Computed values

crystal  space group  case  method  remark  result  experimental value
rhombohedral SnIn₃Pt₃PdTi₄Li₃  R3m  -  r2SCAN+rVV10  -  volume 16.4 Å³/atom  -
triclinic C₂₁H₁₆O₂S  P1  -  r2SCAN+rVV10  -  distance to the next valence band 0.02 eV  -
triclinic Mo₃AlMgLiO₁₂  P1̄  -  r2SCAN with independent particles and HSE06's gap, at 589 nm  -  birefringence at 589 nm, if that lies below the direct gap 0.038; refractive index at 589 nm, if that lies below the direct gap 1.93  -
orthorhombic AgNCO  Cmcm  -  rVV10  without LO-TO splitting  top optical phonon 2092 cm-1  -
trigonal Al₂In₄As₃Sb₃  P3m1  -  r²SCAN  -  lowest optical phonon at the zone centre (negative if imaginary) 26.68 cm⁻¹  -
cubic SnV₆Sb  Pm3̄  -  r²SCAN  -  net moment 0.00 μB/atom  -
orthorhombic CoMn₃  Cmcm  -  r²SCAN  -  states at the Fermi level per eV per atom of its element (Mn 3d) 0.37; states at the Fermi level per eV per atom of its element (Co 3d) 0.21  -
C6H6Cl2CuN4  P-1  -  r2SCAN+rVV10  -  energy above hull 330 meV/atom; cohesive energy 4.58 eV/atom; density 2.00 g/cm³  -
Li2BaSrSb2  P-3m1  on the lattice of Li2BaCaSb2  AM05  -  lowest optical phonon at the zone centre (negative if imaginary) 68.51 cm⁻¹  -
AlB2-type YB₂  -  -  r2SCAN+rVV10  -  density 5.06 g/cm³; energy above competing phases -20 meV/atom; cohesive energy 6.30 eV/atom; states at Fermi level 0.29 per eV per atom  density 5.07 g/cm³ (AlB2 type, calculated from lattice constants, X-ray density)
tetragonal ThOSe  P4/nmm  V_Se  HSE  further charges may be stable  transition level above valence band (+2/+1) 1.56 eV; transition level below conduction band (+2/+1) 0.04 eV; transition level above valence band (+1/0) 1.60 eV; transition level below conduction band (+1/0) 0.01 eV  -
Li2MnSnO4  I-4m2  -  r2SCAN with spin–orbit coupling  -  magnetic anisotropy constant 0.12 MJ/m³; magnetic anisotropy energy 0.063 meV per magnetic atom  -
copper aluminum oxide (011̄2) (R3̄m) on a silver indium selenide (110) (I4̄2d) substrate  -  -  r2SCAN+rVV10 with HSE06 band edges  -  valence offset (film less substrate) -0.60 eV; conduction offset (film less substrate) 2.01 eV  -
ZnInPS  R3m  -  r²SCAN  -  largest shear thickness coupling k2 0.1 %; largest clamped film e31f 0.08 C/m²; largest harvesting figure 0.06 GPa  -
tetragonal FeMnCaSi₂  I4̄m2  -  PBEsol+SOC  -  density of states within about 0.4 eV of the Fermi level 0.616 states/eV per atom; largest spin moment on one atom 2.139 μB; largest orbital moment on one atom, in size 0.060 μB  -
orthorhombic Ba₄GeSiS₈  Pmc2₁  -  r2SCAN and r2SCAN+rVV10  -  electronic permittivity 4.86; ionic permittivity 10.0; refractive index 2.20; birefringence 0.086; reflectance below the gap 0.141; electronic polarisability 49.6 Å³ per formula unit  -